1. amorphous ZrO2 with a crystalline Hf3TiC4 metal gate, with 7 O/nm² at the interface: r2SCAN with HSE06 band edges (remark: a learned potential made the glass; doubtful) p-type SBH 4.143 eV
2. Bi2HfNi4Sb2Zr2 in I-42m, tetragonal: r2SCAN meta-GGA cv at 298 K 0.207 J g⁻¹ K⁻¹
3. C16H14N2O3S in P-1, triclinic: HSE06 hybrid DFT calculated min. direct gap 3.50 eV, calculated E_gap with SO coupling 3.50 eV
4. amorphous Si–B–O (31.6 at.% Si, 2 at.% B and 66.3 at.% O): r2SCAN+rVV10 (remark: a learned potential made the glass) vibrational specific heat (harmonic, T = 500 K) 0.978 J g⁻¹ K⁻¹, vibrational specific heat (harmonic, T = 600 K) 1.05 J g⁻¹ K⁻¹
5. ScInZnSe3 in Cmcm: TM atomic volume 23.5 Å³/atom
6. amorphous HfSiO4, P replacing Hf (P_{Hf}), mean of the individual site values: HSE06 hybrid DFT (remark: this method missed its lab check; a learned potential made the glass) ε_vert(0→-1) − E_VBM 4.68 eV, vertical charge transition level below the CBM, charge 0 to -1 1.27 eV, ε_vert(-1→0) − E_VBM 0.74 eV, vertical charge transition level below the CBM, charge -1 to 0 5.19 eV
7. Ca4GeP4 in P42/nmc, electrons: r2SCAN + spin-orbit coupling (remark: The undoped crystal's own electrons and holes change the coefficient by 10 μV/K or more up to 10¹⁸ per cm³ at 600 K and up to 10¹⁹ at 900 K, and the second set's often at heavier doping and lower temperature too. Those values hang on the gap, and on giving electrons and holes the same relaxation time. r2SCAN usually makes a gap too narrow. HSE06 gives these bands a gap of 0.79 eV) (PF/τ)_max (300 K) 3.2 ×10¹⁰ W/(m K² s), (PF/τ)_max (600 K) 8.7 ×10¹⁰ W/(m K² s), (PF/τ)_max (900 K) 15 ×10¹⁰ W/(m K² s)
8. ordered In0.5Ga0.5AlO3 in C2/c, monoclinic: r2SCAN meta-GGA shear modulus μ 66.0 GPa, Young modulus 168 GPa, Poisson's ratio (μ) 0.28, volumetric mass density 4.79 g/cc, hydrostatic bulk modulus 125 GPa, universal anisotropy factor AU 0.75